DFT results

At the r2SCAN level, Ba2RhN2 in I4/mmm, No. 139 shows a volume of the conventional unit cell of 224.2 Å³ and a number of formula units Z of 2.

At the PET-OMat-S (machine-learned potential) level, Au2InSb in Pm, No. 6 (remark: doubtful: it relaxed to a cell whose proportions differ from the given one's by over 8%) shows a unit cell volume of 91.19 Å³ and a number of formula units Z of 1.

According to r2SCAN, Tb2Ni2Sn in P4/mbm, No. 127 has a conventional cell volume (Z = 2) of 195.0 Å³.

At the r2SCAN level, pyrochlore Sn2Ta2O7 shows a unit cell volume (88 atoms) of 1201 Å³ and a volume per atom of 13.65 Å³.

According to r2SCAN, alpha-Na2PtO3 has a cell volume V of 536.6 Å³ and a number of formula units Z of 8.

At the r²SCAN+U level, Co2SbOF5 in P-1, No. 2 shows a unit cell volume of 228.4 Å³ and a number of formula units Z of 2.

According to PET-OMat-S (machine-learned potential), InGaAs2 in P4/mmm, No. 123 has a volume of the unit cell of 87.23 Å³ and a number of atoms in the cell of 4.

At the r2SCAN level, KPt2Se3 in R-3m, No. 166 shows a volume of the conventional unit cell (hexagonal axes) of 927.0 Å³ and a number of atoms in the cell of 36.

According to PET-OMat-S (machine-learned potential), cubic BaSnO3 in Pm-3m, No. 221 has a unit-cell volume of 73.51 Å³, a number of formula units Z of 1 and a volume per atom of 14.70 Å³.

According to PET-OMat-S (machine-learned potential), Mn2ZnAl in P4/mmm, No. 123 has a unit cell volume of 53.41 Å³, a number of formula units Z of 1 and a volume per atom of 13.35 Å³.

At the r2SCAN level, Ta3Mn2Ru in P4/mmm, No. 123 shows a unit cell volume of 87.84 Å³, a number of formula units Z of 1 and a volume per atom of 14.64 Å³.

At the HSE06 level, Zr4Ta4CuAu3 in I4mm shows a unit cell volume of 452.1 Å³ and a number of atoms in the cell of 24.